Q: What does revTPSS give for wurtzite boron monoarsenide?
A: The volume of the conventional unit cell is 54.71 Å³, the number of formula units Z is 2 and the volume per atom is 13.68 Å³.

Q: What does PET-OMat-S (machine-learned potential) give for Mo3MnAl2 (P4mm)?
A: The cell volume V is 87.83 Å³, the number of atoms in the cell is 6 and the volume per atom is 14.64 Å³.

Task: estimate the r²SCAN result for SiGe (P6_3/mmc).
Answer: unit cell volume 71.02 Å³ and number of formula units Z 2

Task: estimate the PET-MAD-S 1.6 (machine-learned potential) result for Ni2SO (P4/mmm).
Answer: cell volume 43.38 Å³ and number of formula units Z 1

Task: estimate the r²SCAN result for TlPdF6 (P-1).
Answer: unit cell volume (8 atoms) 113.3 Å³

Task: estimate the r2SCAN+D3(BJ) result for CdO (Fm-3m).
Answer: unit-cell volume 104.3 Å³ and number of formula units Z 4

Task: estimate the r²SCAN result for Mg2Ni6Ga5 (Pm-3).
Answer: unit cell volume 512.5 Å³ and number of formula units Z 3

Task: estimate the r2SCAN+rVV10 result for BiGaO3 (R3c).
Answer: volume of the unit cell (hexagonal axes, Z = 6) 358.3 Å³

Q: What does r²SCAN give for HfTiB4 (Immm)?
A: The unit cell volume is 111.0 Å³ and the number of formula units Z is 2.

Q: What does GGA-PBE give for MgMoPt (F-43m)?
A: The cell volume V (Z = 4) is 224.6 Å³.

Q: What does EAM (force field) give for Ag6Cu (R-3)?
A: The volume of the unit cell (hexagonal axes) is 346.1 Å³, the number of formula units Z is 3 and the volume per atom is 16.48 Å³.

Q: What does HSE give for Au4In3Sn3Sb2 (R3m)?
A: The cell volume V (hexagonal axes, Z = 3) is 902.8 Å³.

Task: estimate the SevenNet-0 (machine-learned potential) result for PbMg2SeTe2 (P3m1).
Answer: unit cell volume (Z = 1) 211.0 Å³

Q: What does PET-OMAD-S (machine-learned potential) give for rock-salt LaSe (Fm-3m)?
A: The unit cell volume (8 atoms) is 218.2 Å³.

Q: What does r²SCAN give for Zr (Fm-3m)?
A: The unit cell volume (4 atoms) is 92.96 Å³.

Q: What does EAM (force field) give for CoPtNi2 (P4/mmm)?
A: The unit-cell volume is 46.32 Å³, the number of formula units Z is 1 and the volume per atom is 11.58 Å³.

Q: What does RPBE give for TiNi2B (Fm-3m)?
A: The unit cell volume is 174.6 Å³ and the number of atoms in the cell is 16.

Q: What does r²SCAN give for Hf6ZnSn2 (P-62m)?
A: The conventional cell volume (Z = 1) is 191.0 Å³.

Q: What does HSE06+D3 give for Sb2Se2S (R-3m)?
A: The unit cell volume (hexagonal axes) is 367.7 Å³ and the number of atoms in the cell is 15.

Q: What does r²SCAN give for CdZn5STe5 (P3m1)?
A: The volume of the conventional unit cell is 337.0 Å³ and the number of formula units Z is 1.

Task: estimate the BEEF-vdW result for Hf2Si3C5 (I-4m2).
Answer: unit cell volume 251.6 Å³, number of formula units Z 2 and volume per atom 12.58 Å³

Q: What does r2SCAN+rVV10 give for RaZrSe3 (P6_3cm)?
A: The unit cell volume (Z = 6) is 883.8 Å³.

Task: estimate the r²SCAN result for K3AuGe4 (Pmmn).
Answer: unit cell volume (16 atoms) 484.8 Å³

Task: estimate the SevenNet-0 (machine-learned potential) result for SrAu2GeS2Se2 (P1) (remark: doubtful: it relaxed to a cell whose proportions differ from the given one's by over 8%).
Answer: conventional cell volume 492.2 Å³, number of atoms in the cell 16 and volume per atom 30.76 Å³